Crystal, Symmetry, System, Method, Remark, Result
Mg6Ir11B6, "Pmmm, #47", -, DFT-r2SCAN, -, V/N 12.7 Å³ per atom
AlCrV2O6, "Ibca, #73", -, DFT-HSE06, -, net magnetization 0.00 μ_B/atom
Ga0.867P0.133N, P63mc, random alloy, DFT-r2SCAN, "The cell didn't keep the structure that is given, since its atoms moved up to 1.1 Å from their sites, so its values are those of a distorted form", V/N 11.4 Å³ per atom
Ba2ZnHfS5, Cmc21, -, r2SCAN+rVV10 and r2SCAN, -, Frohlich constant for electrons 2.18; polaron binding energy E_pol (electron) 63 meV; electron polaron mass 0.90 m₀; Fröhlich α (holes) 2.69; binding energy of the hole polaron 77 meV; polaron effective mass mp* (holes) 1.7 m₀
Ba3SiO5, I4/mcm, "Si 2p core level, reference: silicon, in space group 227", DFT-r2SCAN, -, binding energy below the valence band edge 99.60 eV; core-level shift 0.81 eV; initial-state core-level shift -1.15 eV; final-state relaxation component of ΔBE 1.96 eV
Fe4Rh5, I4/mmm, -, DFT-r2SCAN, -, main component Vzz of the EFG tensor at Fe -1.99 ×10²¹ V/m²; η of the EFG at Fe 0.20
KPF6, R-3, -, DFT-r2SCAN, -, elastic modulus c15 -0.8 GPa
Mg2Rh4AlSn, "P4/mmm, #123", -, DFT-r2SCAN, -, Fermi-level DOS projected onto Rh 4d orbitals (per eV per Rh atom) 0.26; Fermi-level DOS projected onto Al 3p orbitals (per eV per Al atom) 0.12; Fermi-level DOS projected onto Sn 5s orbitals (per eV per Sn atom) 0.025; Fermi-level DOS projected onto Sn 5p orbitals (per eV per Sn atom) 0.14
NaBeSb, "P6_3/mmc, #194", -, HSE06 with spin–orbit coupling, -, "S (undoped, τ ∝ 1/DOS, 900 K) 580 μV/K"
RhSbS, "Pbca, #61", -, DFT-r2SCAN, -, average QTAIM charge of Rh -0.07 e; average QTAIM charge of Sb 0.71 e; average QTAIM charge of S -0.63 e
CuAuTe4, "P2/c, #13", -, r2SCAN+rVV10, -, V/N 26.7 Å³ per atom
Ba4Zr3O10, I4/mmm, -, DFT-r2SCAN, -, Frohlich constant for electrons 2.59; polaron binding energy E_pol (electron) 176 meV; electron polaron mass 1.3 m₀; average energy of the polar longitudinal-optic modes 66 meV